Task: estimate the r²SCAN result for D03 PrMg3.
Answer: average Bader volume of Pr 30.6 Å3 and average Bader volume of Mg 24.0 Å3

Task: estimate the r²SCAN+rVV10 result for ZrNI (No. 166) (at a temperature of 300 K).
Answer: percentage ratio of third-order to harmonic forces under classical thermal sampling 13, four-phonon scattering as a percentage of all scattering of heat-carrying phonons 4 and coherence contribution to lattice thermal conductivity in percent 1

Task: estimate the r²SCAN result for SrZnOsO5 (No. 2).
Answer: saturation magnetisation μ_0M_s 0.040 T and Fermi-level spin polarization -30 %

Task: estimate the GGA-PBEsol result for CsKLi2ZrTe4 (No. 3) (using the CsKLi2ZrSe4 cell parameters).
Answer: theoretical lowest direct bandgap 1.248 eV

Task: estimate the GGA-PBEsol result for LaPt3Al2 (No. 191).
Answer: V/N 17.8 Å³ per atom

Q: What does r²SCAN give for MgGa2P2 (No. 194)?
A: The imaginary part of the dielectric constant due to interband transitions at 3 eV is 11 and the imaginary part of the dielectric constant due to interband transitions at 5 eV is 15.

Task: estimate the r²SCAN+rVV10 result for ZrSe2 (No. 87).
Answer: distance to the convex hull 92 meV atom⁻¹, cohesive energy of the solid 5.27 eV per atom and theoretical density 4.57 g/cm^3
In experiments on ZrSe2 (P-3m1), the cohesive energy is 5.09 eV per atom (heats of formation) and the density is 5.47 g/cm³.

Task: estimate the r²SCAN with HSE06 band edges result for substitutional Nb on the C site (Nb(C)) in 4H-SiC (under growth conditions most conducive to the defect, on the 2a site at (0, 0, 0.19)).
Answer: charge-state +2 formation energy (EF at the VB maximum) 6.02 eV, charge-state +1 formation energy (EF at the VB maximum) 7.55 eV, charge-state 0 formation energy (EF at the VB maximum) 9.86 eV and charge-state -1 formation energy (EF at the VB maximum) 12.78 eV